DFT results

crystal & space group & system & method & result & experiment \\
\hline
CaPdSn & F-43m & - & DFT (r2SCAN) & density ρ 5.97 g/cm³; energy above the lowest-energy combination of other phases 183 meV atom⁻¹; cohesion energy 3.81 eV per atom; Fermi-level density of states 0.79 per eV per atom & - \\
hexagonal Cs$_{3}$Ir$_{2}$Br$_{9}$ & P6$_{3}$/mmc & - & DFT (r2SCAN) & density ρ 5.19 g/cm³; energy above the lowest-energy combination of other phases -21 meV atom⁻¹; cohesion energy 3.17 eV per atom & - \\
ε-dititanium nitride & - & biaxial ε$_{∥}$ = +3.6%, (001) plane & DFT (PBEsol) & lattice parameter a 5.080 Å; c-axis lattice parameter 2.957 Å; density ρ 4.776 g/cm³; avg. NN distance r$_{NN}$ 2.064 Å; smallest first-neighbour distance of titanium 2.064 Å; maximum first-shell bond length around titanium 2.151 Å & unstrained Ti2N (P42/mnm): density 4.91 g/cm³ (X-ray density); unstrained Ti2N (β, TiO2 type, P42/mnm): a = 4.946, c = 3.03 Å \\
C15 CaNi$_{2}$ & Fd$\bar{3}$m & - & MACE-MPA-0 (machine-learned potential) & mean atomic volume 15.5 Å³ per atom & - \\